crystal	symmetry	system	expt.	theory	result
VO2 (vanadium dioxide)	P4/mnc, tetragonal	-	VO2 (monoclinic, P21/c): density 4.65 g/cm³ (X-ray density)	r²SCAN+U	ρ 4.04 g cm⁻³; signed distance to the hull of all other phases (positive above) 21 meV atom⁻¹
HfPdAgZn	F-43m	-	-	PET-OMAD-S (machine-learned potential)	lowest zone-centre optic mode frequency (negative when imaginary) 105.0 cm⁻¹
Pm-3m FeRh(100) on I-42d SiO2(001)	-	-	-	r²SCAN+rVV10	minimum atom–atom distance between film and substrate 1.92 Å; interface dipole Δ -2.65 eV
InSc3STe5	Cm	-	-	rVV10	K_0 29 GPa
SrNb2O4	Pbcm	-	-	GW (G₀W₀@r²SCAN)	calculated smallest direct gap 2.18 eV; quasiparticle weight at the valence band maximum 0.75; quasiparticle renormalization factor Z at the CBM 0.79; calculated electronic band gap E_g with SOC included 1.85 eV; calculated direct band gap with SOC 2.18 eV
Mo4InGeC2	P-6m2, hexagonal	-	-	PBEsol	bulk resistivity at room temperature 32.6 uOhm cm
KEu(CO3)2	C2/c, monoclinic	-	-	r2SCAN	density-of-states mass of conduction electrons 11 mₑ; effective density of states in the conduction band at 300 K 8.8e+20 cm⁻³; energy difference from the first conduction band to the next with the same spin 0.00 eV; spin splitting between the conduction band edges 4.04 eV; m_h* 2.4 mₑ; density of states effective mass of holes 2.2 mₑ
EuPtSn	Pnma, orthorhombic	119Sn Mössbauer effect	-	r2SCAN	Sn isomer shift relative to CaSnO3 or SnO2 1.77 mm/s; QS(Sn) -0.80 mm/s; V_zz at the Sn nucleus 9.34 ×10²¹ V/m²; η of the EFG at Sn 0.42